Computed values

MnPt3Sb8 (space group R-3) / DFT-r2SCAN / Mn 3d electron count per atom (filled states): 5.6 / barycentre of the filled part of the Mn 3d band referenced to the Fermi energy: -3.00 eV / Pt 5d electron count per atom (filled states): 8.9 / barycentre of the filled part of the Pt 5d band referenced to the Fermi energy: -3.87 eV / Sb 5s electron count per atom (filled states): 1.7 / barycentre of the filled part of the Sb 5s band referenced to the Fermi energy: -9.30 eV
La₃Ni₇Pd₂ (space group R-3m) / DFT-r2SCAN / unscreened intraband plasma energy: 2.32 eV / lowest principal unscreened plasma frequency: 2.04 eV / lowest plasmon excitation energy: 10.85 eV / solar absorptivity of the opaque material: 41 % / visible light transmittance of a 10 nm film: 19 % / hyperbolic bandwidth: 0.00 eV
Ga2SeS, N substituting for S in a sheet, 1 in 8 / r²SCAN+D4 / net μ_spin per cell: 1 Bohr magnetons / largest local spin magnetic moment μ_spin: 0.434 Bohr magnetons
ScRuP (space group P-62m) / DFT-r2SCAN / Sc-projected mean phonon frequency: 232 cm-1 / Ru-projected mean phonon frequency: 164 cm-1 / P-projected mean phonon frequency: 313 cm-1
zinc gallium selenide (space group P-42m), cobalt-for-zinc substitution, in the growth that favours it most / r²SCAN with HSE06 band edges (remark: further charges may be stable) / formation energy with the Fermi level at midgap: -0.02 eV
α-zinc silicate, neutral missing silicon atom, Si-rich / DFT-r2SCAN / change in net magnetisation: 0.0 Bohr magnetons
WNi₃ (space group P6₃/mmc) / DFT-r2SCAN / phonon contribution to the basal-plane electrical resistivity at room temperature: 31.59 micro-ohm cm / phonon-limited resistivity along the c axis at room temperature: 83.17 micro-ohm cm / electron-phonon interaction constant lambda: 0.429 / electron MFP at room temperature: 4.527 nm
SrAg₂O₂ (space group I4₁/amd) / DFT-r2SCAN / formation energy per atom: -1.28 eV/atom
(10-10) Co₃Si surface (space group P6₃/mmc) / DFT-r2SCAN / γ_surf: 1.77 J m⁻²
Cs₃RbPb₂Si₂ (space group P-42c) / Boltzmann equation in r²SCAN / wave-like tunneling fraction of the lattice thermal conductivity at room temperature from the Boltzmann transport equation with r2SCAN: 63.07 % / anisotropy factor κ_lat(max)/κ_lat(min) at room temperature from the BTE with the r2SCAN meta-GGA: 1.08 / lowest directional κL at room temperature (r2SCAN, phonon BTE): 0.15 W m⁻¹ K⁻¹ / r2SCAN BTE mode-averaged phonon linewidth normalized by frequency at room temperature: 7.83 % / r²SCAN-calculated mean κph at room temperature: 0.16 W m⁻¹ K⁻¹
Ca2LaAu3 (space group P4/mmm) / DFT-r2SCAN / plasma energy: 5.02 eV / rms Fermi velocity ⟨v_F²⟩^(1/2): 6.25 ×10⁵ m/s / ρ0 × λ: 13.0 ×10⁻¹⁶ Ω m² / minimum plasma frequency: 4.52 eV / plasma frequency along the direction where it is highest: 5.26 eV / resistivity scaling figure of merit ρλ for the best axis: 11.7 ×10⁻¹⁶ Ω m²
Hf₂ZrN (space group Cmmm), +1.2% uniaxial strain along [010] / DFT-r2SCAN / minimum optical phonon frequency ω_min at the Γ point (imaginary modes negative): 114.2 cm-1
BaSr₆ (space group P-1) / DFT-r2SCAN / theoretical density: 2.71 g/cm3
amorphous LaScO₃ / r²SCAN+rVV10 (remark: a learned potential made the glass; this method failed its lab check; its conductivities tend to be low) / harmonic (Allen-Feldman) thermal conductivity at 100 K: 0.428 W m⁻¹ K⁻¹ / harmonic (Allen-Feldman) thermal conductivity at 150 K: 0.598 W m⁻¹ K⁻¹ / harmonic (Allen-Feldman) thermal conductivity at 200 K: 0.714 W m⁻¹ K⁻¹ / harmonic (Allen-Feldman) thermal conductivity at 250 K: 0.792 W m⁻¹ K⁻¹ / harmonic (Allen-Feldman) thermal conductivity at 400 K: 0.904 W m⁻¹ K⁻¹ / harmonic (Allen-Feldman) thermal conductivity at 500 K: 0.936 W m⁻¹ K⁻¹
FePdNi (space group Ama2) / EAM (force field) (remark: doubtful: it relaxed to a cell whose proportions differ from the given one's by over 8%) / bulk modulus B0: 156 GPa
Fe₅Al₄Si (space group P4/mmm) / DFT-PBEsol / C13: 144.7 GPa / C33: 305.8 GPa / C44: 154.4 GPa / largest local spin magnetic moment μ_spin: 0.765 Bohr magnetons / ν_VRH: 0.253 / vL (polycrystal): 7.667 km s⁻¹
VNi14Al (space group P4/mmm) / DFT-r2SCAN / net magnetization: 0.40 Bohr magnetons per atom
Rh₂NbGe (space group I4/mmm) / DFT-r2SCAN / shear modulus: 61.1 GPa / tensile modulus: 169 GPa / Poisson ratio (ν): 0.38 / theoretical density: 10.5 g/cm3 / hydrostatic bulk modulus: 233 GPa / universal anisotropy index A^U: 2.0
Rb₃Sc₂TiTe₆ (space group C2/m) / r²SCAN+rVV10 / conduction-band effective mass: 2.90 m_e
Pd₃Ge (space group Pnma) / vdW-DF-cx (remark: doubtful: it includes the strain energy of another functional's geometry) / formation energy per atom: -0.44 eV/atom
Ba₂YS₃ (space group P-3m1) / r²SCAN+rVV10 / orbital-resolved DOS at EF for Ba 5d (eV⁻¹ per Ba atom): 0.34 / orbital-resolved DOS at EF for Y 4d (eV⁻¹ per Y atom): 0.73 / orbital-resolved DOS at EF for S 3p (eV⁻¹ per S atom): 0.036
NaMgVCl₆ (space group P-31c) / r²SCAN+U / Weiss temperature θW: 0.42 K
B2 cesium auride / HSE06 with spin–orbit coupling / 600 K conductivity-to-relaxation-time ratio (undoped): 5.4e-05 ×10¹⁸ per Ω m s / 900 K conductivity-to-relaxation-time ratio (undoped): 0.0039 ×10¹⁸ per Ω m s
Co₃PtN (space group Pm-3m), +1% biaxial strain in the (001) plane / DFT-PBEsol / atomic volume: 10.7 A^3/atom